Bi2Te3-type In2Te3 (space group R-3m) was studied in r2SCAN+rVV10, where its unit cell volume (hexagonal axes) equals 464.1 Å³ and its number of atoms in the cell equals 15.
Within mBEEF, HfTi₂S₃ (space group No. 190) is found to have a unit cell volume (Z = 2) of 186.4 Å³.